| formula | symmetry | functional | remark | net magnetisation per formula unit [μ_B] |
|---|---|---|---|---|
| Ga8Ge | Fmmm | r2SCAN+rVV10 | - | 0.00 |
| DyRh2Ge2 | #139 | r²SCAN | 4f moments left out | 0.00 |